Simulation summary

formula	symmetry	theory	ratio of the lowest phonon gap's upper edge to its lower (1 if there is no gap) by a learned potential	zero-point energy by a learned potential [meV per atom]	vibrational entropy at 298 K by a learned potential [J/(mol K)]	harmonic heat capacity at 298 K by a learned potential [J/(mol K)]
PbZrF8	Pc	PET-MAD, harmonic (on a structure that the potential relaxed and DFT didn't)	1	52.3	232	210